Calculated properties

Ru3Ir5 (space group Cmmm) / r2SCAN / volume of the unit cell 222.9 Å³ / number of formula units Z 2